First-principles data

Crystal; Symmetry; Case; Functional; Remark; Result
Ba5V5O14; P-3m1; +0.5% equibiaxial strain in (0001); GGA-PBEsol; doubtful; "total energy per atom referenced to zero strain 0.406 meV/atom; mean biaxial stress (tension positive) 1.035 GPa"
Sr3AlP3; Cmce; interstitial H, in the growth that favours it most; r2SCAN+rVV10 with HSE06 band edges; -; "formation energy at the VBM for charge state +1 -0.04 eV; formation energy at the VBM for charge state -1 2.70 eV"
Y6MnSb2; P-62m; -; r2SCAN+rVV10; -; "Sb quadrupolar coupling magnitude 12.7 MHz; highest-frequency Sb NQR line 3.80 MHz"
cubic Cu2O(110)/cubic C(110); -; -; r2SCAN+rVV10; -; closest atomic contact across the interface 1.99 Å